crystal  symmetry  method  result
CsTl2In3I6  C2/m  r2SCAN+rVV10  Bader partial charge averaged over Cs sites 0.80 e; Bader partial charge averaged over Tl sites 0.59 e; Bader partial charge averaged over In sites 0.61 e; Bader partial charge averaged over I sites -0.63 e
Cu₂Ni  C2/m  r²SCAN  Bader partial charge averaged over Ni sites -0.05 e; Bader partial charge averaged over Cu sites 0.03 e
FeMn₃  Cmmm  r²SCAN  Bader partial charge averaged over Mn sites 0.09 e; Bader partial charge averaged over Fe sites -0.27 e
Ag₃La₄Sb₈  I4̄2m  r2SCAN+rVV10  Bader partial charge averaged over La sites 1.52 e; Bader partial charge averaged over Ag sites -0.25 e; Bader partial charge averaged over Sb sites -0.66 e
In₂Ba₃I₈  C2/m  r2SCAN+rVV10  Bader partial charge averaged over Ba sites 1.50 e; Bader partial charge averaged over In sites 0.65 e; Bader partial charge averaged over I sites -0.73 e
Al₄Ta₂Ca  I4/mmm  r²SCAN  Bader partial charge averaged over Ca sites 1.30 e; Bader partial charge averaged over Ta sites -0.22 e; Bader partial charge averaged over Al sites -0.22 e
Ga₄Au₃IrCa₂  P4̄m2  r²SCAN  Bader partial charge averaged over Ca sites 1.45 e; Bader partial charge averaged over Ir sites -0.92 e; Bader partial charge averaged over Au sites -1.15 e; Bader partial charge averaged over Ga sites 0.36 e
Hf3Ag2  I4/mmm  r²SCAN  Bader partial charge averaged over Hf sites 0.50 e; Bader partial charge averaged over Ag sites -0.75 e
Mg₆La₂Ca  P6/mmm  r²SCAN  Bader partial charge averaged over Ca sites 1.17 e; Bader partial charge averaged over La sites 0.56 e; Bader partial charge averaged over Mg sites -0.29 e
Cu₄RhY  Cmmm  r²SCAN  Bader partial charge averaged over Y sites 1.78 e; Bader partial charge averaged over Rh sites -0.87 e; Bader partial charge averaged over Cu sites -0.23 e
Y3GaSi  Cmmm  r²SCAN  Bader partial charge averaged over Y sites 1.26 e; Bader partial charge averaged over Ga sites -1.89 e; Bader partial charge averaged over Si sites -1.91 e
NbRh₃Sr₈O₁₆  I4̄2m  r²SCAN  Bader partial charge averaged over Sr sites 1.60 e; Bader partial charge averaged over Rh sites 1.53 e; Bader partial charge averaged over Nb sites 2.77 e; Bader partial charge averaged over O sites -1.26 e
LiCoScF6  P-31c  r2SCAN+U  Bader partial charge averaged over Li sites 0.93 e; Bader partial charge averaged over Co sites 1.53 e; Bader partial charge averaged over Sc sites 2.24 e; Bader partial charge averaged over F sites -0.78 e
ScY₃S₆  Pnnm  r²SCAN  Bader partial charge averaged over Y sites 2.03 e; Bader partial charge averaged over Sc sites 1.88 e; Bader partial charge averaged over S sites -1.33 e
Ca₅Ge₃H  I4/mcm  r²SCAN  Bader partial charge averaged over Ca sites 1.35 e; Bader partial charge averaged over Ge sites -1.98 e; Bader partial charge averaged over H sites -0.82 e
FeLi₂F₆  P4₂/mnm  r2SCAN+U  Bader partial charge averaged over Li sites 0.92 e; Bader partial charge averaged over Fe sites 2.26 e; Bader partial charge averaged over F sites -0.68 e
AcCuAsH  P3m1  r²SCAN  Bader partial charge averaged over Ac sites 1.85 e; Bader partial charge averaged over Cu sites 0.02 e; Bader partial charge averaged over As sites -1.28 e; Bader partial charge averaged over H sites -0.59 e
C₉H₁₄O₄S  P1̄  r2SCAN+rVV10  Bader partial charge averaged over C sites 0.11 e; Bader partial charge averaged over H sites 0.07 e; Bader partial charge averaged over O sites -1.30 e; Bader partial charge averaged over S sites 3.26 e
2H-cuprous ferrite  -  r2SCAN+U  Bader partial charge averaged over Cu sites 0.61 e; Bader partial charge averaged over Fe sites 1.91 e; Bader partial charge averaged over O sites -1.26 e
CdLuCsTe₃  Cmcm  r2SCAN+rVV10  Bader partial charge averaged over Cs sites 0.78 e; Bader partial charge averaged over Lu sites 1.83 e; Bader partial charge averaged over Cd sites 0.48 e; Bader partial charge averaged over Te sites -1.03 e
AuMnAgO₄  Imma  r2SCAN+U  Bader partial charge averaged over Ag sites 0.75 e; Bader partial charge averaged over Mn sites 1.98 e; Bader partial charge averaged over Au sites 1.14 e; Bader partial charge averaged over O sites -0.97 e
TlRb₂GeBr₅  Cmc2₁  r2SCAN+rVV10  Bader partial charge averaged over Rb sites 0.85 e; Bader partial charge averaged over Tl sites 0.66 e; Bader partial charge averaged over Ge sites 0.98 e; Bader partial charge averaged over Br sites -0.67 e
HgCr₂P₄O₁₄  P1̄  r2SCAN+U  Bader partial charge averaged over Hg sites 1.23 e; Bader partial charge averaged over Cr sites 2.01 e; Bader partial charge averaged over P sites 3.89 e; Bader partial charge averaged over O sites -1.49 e
Sc₄Sb₂N  I4/mmm  r²SCAN  Bader partial charge averaged over Sc sites 1.49 e; Bader partial charge averaged over Sb sites -1.98 e; Bader partial charge averaged over N sites -2.00 e
Ho3Ni6Al2  Im-3m  r²SCAN  Bader partial charge averaged over Ho sites 1.31 e; Bader partial charge averaged over Ni sites -1.05 e; Bader partial charge averaged over Al sites 1.19 e
L12 LaTl3  Pm-3m  r²SCAN  Bader partial charge averaged over La sites 1.36 e; Bader partial charge averaged over Tl sites -0.45 e
Mg₂Ca₄Sr  Cmmm  r²SCAN  Bader partial charge averaged over Sr sites 1.13 e; Bader partial charge averaged over Mg sites -1.54 e
IrLaSr₂O₆  C2/m  r²SCAN  Bader partial charge averaged over Sr sites 1.62 e; Bader partial charge averaged over La sites 2.07 e; Bader partial charge averaged over Ir sites 2.07 e; Bader partial charge averaged over O sites -1.23 e
Ga₂ZnCuBa  I4̄m2  r²SCAN  Bader partial charge averaged over Ba sites 1.22 e; Bader partial charge averaged over Cu sites -0.34 e; Bader partial charge averaged over Zn sites -0.16 e; Bader partial charge averaged over Ga sites -0.37 e
AlMgYCa  P4mm  r²SCAN  Bader partial charge averaged over Ca sites 1.24 e; Bader partial charge averaged over Y sites 1.22 e; Bader partial charge averaged over Mg sites -0.71 e; Bader partial charge averaged over Al sites -1.74 e
ZrCu₂TeSeS  C2/m  r²SCAN  Bader partial charge averaged over Cu sites 0.32 e; Bader partial charge averaged over Zr sites 1.89 e; Bader partial charge averaged over Te sites -0.76 e; Bader partial charge averaged over Se sites -0.91 e; Bader partial charge averaged over S sites -0.88 e
calcium tantalum oxynitride  Pmc2₁  r²SCAN  Bader partial charge averaged over Ca sites 1.58 e; Bader partial charge averaged over Ta sites 2.83 e; Bader partial charge averaged over O sites -1.38 e; Bader partial charge averaged over N sites -1.65 e